Calculated properties

Crystal, Space group, Theory, Result
K3Pu3SbSe8, R-3m, r2SCAN+rVV10, electronic density of states at the Fermi level N(EF) 0.68 per eV per atom
ordered Mg0.5Zn2.5Rh2, C2/m, DFT-r2SCAN, plasma energy ħω_p 4.57 eV; rms Fermi velocity ⟨v_F²⟩^(1/2) 7.75 ×10⁵ m/s; product of resistivity and mean free path 18.8 ×10⁻¹⁶ Ω m²; minimum plasma energy ħω_p 4.04 eV; maximum Drude plasma frequency 5.04 eV; product of resistivity and electron mean free path along the most favourable axis 16.5 ×10⁻¹⁶ Ω m²
MnFeCuGe2, Pmma, DFT-r2SCAN, electronic density of states at the Fermi level N(EF) 0.45 per eV per atom
CrGe, Amm2, DFT-r2SCAN, "normalized volume derivative of the magnetic moment, (V/M)(dM/dV) 2.20; bulk modulus −V(∂P/∂V) 81.0 GPa"